Computed values

| formula | symmetry | system | theory | Sb IS vs. InSb [mm/s] | Sb quadrupole coupling constant [mm/s] | electric field gradient Vzz at Sb [×10²¹ V/m²] | Sb quadrupolar asymmetry parameter ηQ |
|---|---|---|---|---|---|---|---|
| Nb₃Sb(PO₄)₆ | R3, rhombohedral | 121Sb Mössbauer resonance | DFT (r2SCAN) | -12.66 | 1.72 | -3.92 | 0.00 |
| Ni₂PtSb₆ | P-31m, trigonal | 121Sb Mössbauer resonance | DFT (r2SCAN) | -0.90 | -5.56 | 12.7 | 0.60 |
| BiPdSbO₆ | P-31c, trigonal | 121Sb Mössbauer resonance | DFT (r2SCAN) | 7.17 | -2.31 | 5.26 | 0.00 |
| Sr₂Au₇Sb | P-4m2, tetragonal | 121Sb Mössbauer resonance | DFT (r2SCAN) | -1.23 | 6.64 | -15.1 | 0.00 |